Simulation summary

Tl₃IrCl₆ (space group P2₁/c) by r²SCAN+rVV10 => unit cell volume 547.4 Å³, number of formula units Z 2
BaSrGe₂O₆ (space group P4/mmm) by MACE-MPA-0 (machine-learned potential) => volume of the conventional unit cell 120.1 Å³, number of formula units Z 1
Ag₂HgGeTe₂S₂ (space group C2) by PET-OMAD-S (machine-learned potential) => conventional cell volume (Z = 2) 424.1 Å³
ZrNiCuSi₂ (space group I4̄m2) by r2SCAN => unit cell volume 138.6 Å³, number of atoms in the cell 10, volume per atom 13.86 Å³
ZrAuCu₃Ni (space group R3m) by r2SCAN => unit cell volume (hexagonal axes) 245.0 Å³, number of formula units Z 3, volume per atom 13.61 Å³
BiSbCl₈ (space group Pnma) by r2SCAN => unit cell volume 1290 Å³, number of atoms in the cell 40
ScHS₂ (space group Cmc2₁) by PET-OMat-S+D3(BJ) (machine-learned potential) => unit cell volume (Z = 4) 304.5 Å³
NbVMo2B4 (space group Amm2) by r2SCAN => volume of the conventional unit cell 164.2 Å³, number of formula units Z 2
Nb (space group Fm-3m) by PBE => cell volume V (4 atoms) 74.74 Å³
O3-nickel(IV) oxide by r²SCAN+D3(BJ) => unit-cell volume (hexagonal axes) 88.39 Å³, number of formula units Z 3, volume per atom 9.822 Å³
ZnPbTe₂ (space group P4̄m2) by LDA => unit cell volume (Z = 1) 139.3 Å³
Hf2ZrS4Se2 (space group Cm) by r²SCAN+D3(BJ) => volume of the unit cell (Z = 2) 422.7 Å³
Hf2ZrNi9 (space group P-3m1) by PBEsol => unit cell volume 150.2 Å³, number of atoms in the cell 12
La₂TiVO₆ (space group P2₁/c) by r²SCAN+U => conventional cell volume 248.6 Å³, number of formula units Z 2
ZrTaTiSi₆ (space group P2) by BLYP => volume of the unit cell 144.2 Å³, number of formula units Z 1
Cu₃PdNbS₄ (space group P4̄2m) by PBE => volume of the unit cell (9 atoms) 167.0 Å³
MgInN (space group R3̄m) by r2SCAN => cell volume V (hexagonal axes, 18 atoms) 324.7 Å³, volume per atom 18.04 Å³
V₂Pd₅Pt (space group I4/mmm) by r2SCAN => volume of the unit cell (16 atoms) 233.6 Å³
L12 Cu₃Au by r²SCANh => unit cell volume 52.16 Å³, number of atoms in the cell 4, volume per atom 13.04 Å³
Sm₃SbO₃ (space group C2/m) by PET-OMat-S (machine-learned potential) => unit-cell volume (Z = 4) 568.0 Å³, volume per atom 20.29 Å³
B3 aluminium arsenide by PBEsol => volume of the conventional unit cell (8 atoms) 183.2 Å³, volume per atom 22.90 Å³
NaIrS2 (space group P-3m1) by r2SCAN => unit-cell volume 71.82 Å³, number of formula units Z 1
Ta₂Nb₃N₅ (space group C2/m) by MACE-MPA-0 (machine-learned potential) => unit cell volume 225.1 Å³, number of atoms in the cell 20
Ta6Ni16Ge7C (space group Fm-3m) by r2SCAN => unit-cell volume (120 atoms) 1457 Å³